## SrCa3Pt2Pd (R3m), ordering with R3m symmetry, 25% of pairs unlike
HISS results
remark: doubtful: it includes the strain energy of another functional's geometry
energy relative to the R3m ordering with 50% unlike pairs: 4.985 meV/atom